ZrNbGe2 [P-6m2], at 5 GPa / PBEsol+DMFT / γel 5.232 mJ/(mol K²)
Ti3Mo2Co [#123], (110) surface, t_film = 8.7 Å / PBEsol+DMFT / γel 26.388 mJ/(mol K²)